Calculated properties

1. Sr2CaBN3 [P4/mmm], La_Sr defect: r2SCAN with HSE06 band edges ε(+/0) − Ev 1.70 eV, Ec − ε(+/0) 0.00 eV
2. RbZr2Se6 [Immm]: r2SCAN+rVV10 shortest Se–Se distance 2.65 Å, first-neighbor distance r(Zr–Se) 2.74 Å, first-neighbor distance r(Rb–Se) 3.49 Å
3. Sr2CdZn4Sn3 [P-4m2]: DFT-r2SCAN mean atoms-in-molecules (AIM) charge on Sr 1.39 e, mean atoms-in-molecules (AIM) charge on Cd -0.22 e, mean atoms-in-molecules (AIM) charge on Zn -0.15 e, mean atoms-in-molecules (AIM) charge on Sn -0.65 e
4. BaWO3(SeO3) [P21/c]: DFT-r2SCAN formation energy per atom -2.2 eV/atom
5. LaInAl [P-6m2]: DFT-r2SCAN density of electronic states at εF 0.50 per eV per atom
6. Y2SiAlC [P4/mmm]: PET-OMat-S (machine-learned potential) softest optical mode frequency at q = 0 (negative if unstable) 76.78 1/cm
7. amorphous Fe42B33Co25: DFT-r2SCAN (remark: a learned potential made the glass) material density 7.39 g/cm3
8. WCr2Ni9 [P4/mmm]: DFT-r2SCAN maximum ρλ over the transport axes 26.0 ×10⁻¹⁶ Ω m², current spin polarization 37 %
9. Cs2Y2MgCdSe6 [Amm2], constrained to the Cs2Y2MgZnSe6 lattice: DFT-r2SCAN softest optical mode frequency at q = 0 (negative if unstable) 38.00 1/cm, average high-frequency dielectric constant 4.791, long-wavelength refractive index n∞ averaged over polarisation directions 2.189
10. IrRh3 [Pm-3m]: r2SCAN+rVV10 density of electronic states g(E) within roughly 0.2 eV on either side of the Fermi level 1.195 states/eV per atom, average Fermi velocity 5.172 10⁵ m/s, directionally averaged bare plasma frequency 9.671 eV, direction-averaged ρλ 3.587 10⁻¹⁶ Ω m²
11. ErNi4Cd [F-43m]: DFT-r2SCAN λ 0.14, relative contribution of the three lowest phonon branches to λ 12 %, superconducting Tc without 4f moments 0.00 K, SC transition temperature including gap anisotropy in the absence of 4f moments 0.00 K, phonon-enhanced Sommerfeld coefficient 10 mJ/(K² mol of formula units), total DOS at the Fermi level (both spins) 0.62 per eV per atom
12. Ru2O2F3 [C2/c]: DFT-r2SCAN B/G ratio 1.87, longitudinal acoustic velocity 5.83 km/s, vt 3.26 km/s, Debye-averaged speed of sound 3.62 km/s, Debye characteristic temperature 484 K, minimum lattice thermal conductivity 1.4 W/m-K
13. Si covered by amorphous B0.9Hf0.1O1.55: DFT-r2SCAN (remark: a learned potential made the glass; this method failed its lab check) gate dielectric density 2.392 g/cm3, high-frequency dielectric constant of the insulator 2.153
14. Ca2MgBiSb [Cmc2_1]: r2SCAN+rVV10 high-frequency edge of the phonon DOS 288 1/cm, highest LO phonon frequency at Γ 273 1/cm, mean phonon frequency 138 1/cm, TD derived from the average phonon frequency 265 K, widest phononic band gap 15 1/cm, energy of zero-point lattice vibrations 25.7 meV/atom
15. hexagonal CdSe: revPBE+D3 formation energy per atom -0.5 eV/atom [observed: formation enthalpy -146.8 kJ/mol (α, 298.15 K, Knudsen/torsion effusion)]
16. Co3Pt2Fe3 [R-3m]: v2-sregTM total magnetic moment per atom 1.9 μB/atom
17. Yb5Si3O12S [P63/m]: DFT-r2SCAN total magnetic moment per atom 0.2 μB/atom
18. Ag5BiSe4 [Immm]: HSE06 with spin–orbit coupling undoped c-axis Seebeck coefficient at room temperature 702 uV/K, undoped c-axis Seebeck coefficient at 600 K 107 uV/K, undoped c-axis Seebeck coefficient at 900 K -117 uV/K
19. Cs3Y3ZrS8 [R-3m]: r2SCAN+rVV10 shifted to the HSE06 gap calculated E_onset − Eg 0.38 eV, direct absorption onset at α = 10 μm⁻¹ 3.52 eV, α_dir(589 nm) 0.00 per μm, ideal solar cell efficiency η (thickness L = 0.5 μm, direct absorption) 3.5 %
20. LiGeBO4 [I-4], N_O defect, growth conditions giving the lowest defect formation energy: r2SCAN with HSE06 band edges energy of formation for net charge +3 with the electron chemical potential at the VBM 0.40 eV, energy of formation for net charge +2 with the electron chemical potential at the VBM 0.70 eV, energy of formation for net charge +1 with the electron chemical potential at the VBM 1.54 eV, energy of formation for net charge 0 with the electron chemical potential at the VBM 2.92 eV, energy of formation for net charge -1 with the electron chemical potential at the VBM 6.46 eV
21. Cd4Zn4Se7Te [P3m1], Sb_Se defect (site 7 of 7), x_Sb = 4.76%: HSE12 calculated largest energy gap near the Fermi level 0.848 eV, calculated gap between the highest occupied and lowest unoccupied levels 0.000 eV, largest local spin magnetic moment μ_spin 0.170 μB
22. SrPtUO6 [P-31c]: DFT-r2SCAN formation energy relative to the convex hull 69 meV/atom, cohesion energy 5.77 eV/atom, D_calc 7.49 g/cm3, ΔEf with SOC -2.479 eV/atom
23. Yb4As2O [I4/mmm]: DFT-r2SCAN elastic tensor component C11 156 GPa, elastic tensor component C12 25.7 GPa, elastic tensor component C13 31.7 GPa, elastic tensor component C33 138 GPa, elastic tensor component C44 37.6 GPa, elastic tensor component C66 42.0 GPa
24. W-Zr amorphous alloy (29 at.% Zr, balance W): DFT-r2SCAN (remark: a learned potential made the glass; some cells are partly ordered; this method failed its lab check) overall thermal conductivity λ at room temperature 5.58 W/m-K, electronic part of the thermal conductivity (κel) at room temperature 5.04 W/m-K, vibrational contribution to the thermal conductivity at room temperature 0.55 W/m-K